Calculated properties

Task: estimate the r2SCAN result for the Mössbauer hyperfine parameters of 189Os in rubidium osmium oxide (RbOsO3) (No. 194).
Answer: isomer shift against a source of ¹⁸⁹Ir (Os) -0.33 mm/s